At the r2SCAN+rVV10 level, NaAg2AsCl6 in R3 shows an ab-plane effective electron mass of 1.6 m_e and an electron m* (∥ c) of 4.1 m_e.

According to r2SCAN+rVV10, Cs₂MnP₂Se₆ in P2₁/c, no. 14 has a B/G of 2.13, a longitudinal sound velocity vL of 2.67 km/s, a S-wave velocity VS of 1.43 km/s, an average elastic wave velocity vm of 1.60 km/s, a Debye characteristic temperature of 154 K and a κph,min of 0.32 W/m·K.